Calculated properties

With DFT-LDA, we obtain for InGaPAs (Pmm2) a computed band gap of 0.3 eV.
Calculations on Rb₃PaU₃Te₈ (R-3m, #166) with r2SCAN+rVV10 yield an energy above hull of 14 meV/atom, a cohesive energy of 4.36 eV/atom and a density of 6.01 g/cm³.
With PET-OMat-S (machine-learned potential), we obtain for Pb₃CdSnS₅ (R3m, #160) (+0.5% uniaxial strain along [0001]) a volume of 25 Å³ per atom.
With r2SCAN meta-GGA, we obtain for Ir₄InSb₁₂ (Im-3, #204) a unscreened plasma energy of free electrons of 2.25 eV, a lowest plasmon of 16.33 eV, a sunlight absorbed by an opaque piece of 52 %, a daylight through a 10 nm film of 14 % and a mean interband ε2 from 800 to 2500 nm of 8.5.
Calculations on HoNbO₄ (P2/c, #13) with r2SCAN meta-GGA yield a volume of 12 Å³ per atom.
With r2SCAN meta-GGA, we obtain for Ni₂BeSi₂ (P-3m1, #164) a reflectance (450 nm) of 46 %, a reflectance (550 nm) of 40 %, a reflectance (633 nm) of 40 % and a reflectance (650 nm) of 40 %.
With r2SCAN meta-GGA, we obtain for the (01-12) surface of Ca2Pd3Ge (R-3m) (ending in half a plane of PdGe over Ca) an outer atoms move out from slab middle (Ge) of -0.25 Å and an outer atoms move out from slab middle (Pd) of -0.16 Å.
Calculations on Ca₆Ir₂Ag (Immm, #71) with r2SCAN meta-GGA yield a mean Bader basin volume (Ca) of 18.0 Å³, a mean Bader basin volume (Ir) of 45.7 Å³ and a mean Bader basin volume (Ag) of 49.6 Å³.
Calculations on Sr₆RhPd₂ (P2₁/c, #14) with r2SCAN meta-GGA yield a states at the Fermi level per eV per atom of its element (Sr 4d) of 0.55, a states at the Fermi level per eV per atom of its element (Rh 4d) of 0.14 and a states at the Fermi level per eV per atom of its element (Pd 4d) of 0.083.
Calculations on Cs₂RuCl₆ (Fm-3m, #225) with r2SCAN+SOC yield a magnetic anisotropy constant of 0.19 MJ/m³ and a magnetic anisotropy energy of 0.30 meV per magnetic atom.
With r2SCAN+rVV10 with HSE06 band edges, we obtain for Pm-3m ZrRh3(110) on F-43m InAs(110), fit 2 (remark: this method failed a lab check: a barrier's change between two metals on one substrate) an electron barrier of -0.300 eV and a hole barrier of 0.591 eV.
With r2SCAN+rVV10, we obtain for CaZnOS (P63mc) a bulk modulus of 82 GPa.
Calculations on Ta₂NbWB₄ (Amm2, #38) with r2SCAN meta-GGA yield a states at the Fermi level of 0.27 per eV per atom.
Calculations on Mn₂TiV₃(PO₄)₆ (R3, #146) with r2SCAN meta-GGA yield a formation energy of -2.5 eV per atom.
Calculations on the (110) surface of LuMgZn2 (Fm-3m) with r2SCAN meta-GGA yield a surface energy of 1.3 J/m².
Calculations on Ti2MnRh2CuGa2 (P-4m2) with r2SCAN meta-GGA yield a plasma energy of 3.2 eV, a root mean square Fermi speed of 0.41 ×10⁶ m/s, a coupling weighted logarithmic mean phonon energy of 18 meV, a coupling weighted root mean square phonon energy of 22 meV, a lambda times mean square phonon energy of 100 meV² and a phonon energy below which half of lambda lies of 17 meV.
With HSE06 hybrid DFT, we obtain for Mn₆O₁₁F (P1, #1) a sizes of the largest moments within atomic spheres (Mn) of 3.23 μB.
With r2SCAN meta-GGA, we obtain for Sc₄Ru₇Ge₆ (Im-3m, #229) a plasma frequency of 2.21 eV, a rms Fermi velocity of 2.20 ×10⁵ m/s and a resistivity times mean free path of 24.6 ×10⁻¹⁶ Ω m².
Calculations on PtCoNi2Si2 (P4mm) (on the lattice of PtPdNi2Si2) with HSE06 hybrid DFT (remark: without LO-TO splitting) yield a highest zone-center phonon frequency of 451 cm⁻¹.
With r2SCAN meta-GGA, we obtain for LaSn (Cmcm, #63) a rms displacement along one axis at 0 K (La) of 0.037 Å and a rms displacement along one axis at 0 K (Sn) of 0.040 Å.
With r2SCAN+rVV10, we obtain for VS2 (R-3m) a resistivity times mean free path along worst axis of 651 ×10⁻¹⁶ Ω m² and a spin polarisation of current of -40 %.
With r2SCAN meta-GGA, we obtain for Nd₂Hf₂O₅S₂ (I4/mmm, #139) a quadrupole coupling size (S) of 0.191 MHz and a highest NQR line (S) of 0.095 MHz.
Calculations on HgSbAs (R3m, #160) with r2SCAN+rVV10 yield a colour CIELAB (L*) of 76, a colour CIELAB (a*) of -2, a colour CIELAB (b*) of -6 and a colour CIELAB (C*) of 6.
With r2SCAN meta-GGA, we obtain for K₄MgF₆ (R-3c, #167) a distance to the next valence band of 0.00 eV.
Calculations on YCoAl₃ (Pnma, #62) with r2SCAN meta-GGA yield an elastic constant (C11) of 179 GPa, an elastic constant (C12) of 51.4 GPa, an elastic constant (C13) of 58.4 GPa, an elastic constant (C22) of 187 GPa, an elastic constant (C23) of 71.8 GPa and an elastic constant (C33) of 181 GPa.
Calculations on CsRb2Te2 (Cmcm) with r2SCAN+rVV10 yield an interband ε2 (0.5 eV) of 0.00, an interband ε2 (0.75 eV) of 0.00, an interband ε2 (1 eV) of 0.00, an interband ε2 (1.25 eV) of 0.00, an interband ε2 (1.5 eV) of 0.00 and an interband ε2 (2 eV) of 0.14.
With r2SCAN meta-GGA, we obtain for Hf₂Rh₅GaB₂ (P4/mbm, #127) a nearest neighbours (Rh–B) of 2.22 Å, a nearest neighbours (Hf–B) of 2.59 Å and a nearest neighbours (Rh–Ga) of 2.62 Å.
Calculations on Mn_Co in CoPt₃ (P-6m2, #187) (1 in 9) with PBEsol+DMFT yield a largest lasting moment of a d shell in the paramagnet of 3.883 μB and a largest instantaneous moment of a d shell of 3.996 μB.
Calculations on CaAu(BF₄)F₆ (R-3, #148) with r2SCAN+rVV10 yield a barrier to sliding of 1.17 meV/Å² and a barrier to sliding, at the harder gap if there are two of 1.17 meV/Å².
Calculations on Li on Zn's site in MgZn2(AsO4)2 (P21/c) (in the growth that favours it most) with r2SCAN with HSE06 band edges (remark: further charges may be stable) yield a formation energy with Fermi level at valence band top (charge 0) of 1.78 eV and a formation energy with Fermi level at valence band top (charge -1) of 3.31 eV.
With r2SCAN+U, we obtain for CaMoSiO5 (C2/c) a mean spins with what they induce (Mo) of 2 μB.
With r2SCAN meta-GGA, we obtain for SrCaGa4 (Immm) a nearest neighbours (Ga–Ga) of 2.46 Å, a nearest neighbours (Ca–Ga) of 3.37 Å and a nearest neighbours (Sr–Ga) of 3.38 Å.